{"compound": "Co2CuGe2", "space_group": "Pmma", "method": "r2SCAN", "total spin moment per formula unit [μB]": 0.89}